compound	space group	method	result
In2SBr	No. 12	r2SCAN+rVV10	hole density of states mass 3.0 m_e; effective density of valence states at 300 K 1.3e+20 per cm³; distance to the next valence band 0.90 eV
LiRuCl6	C2/m	r2SCAN+rVV10	hole density of states mass 3.1 m_e; effective density of valence states at 300 K 1.3e+20 per cm³; distance to the next valence band of its spin 0.05 eV
C7H14Ag2N4S2	No. 2	r2SCAN+rVV10	hole density of states mass 5.7 m_e; effective density of valence states at 300 K 3.4e+20 per cm³; distance to the next valence band 0.20 eV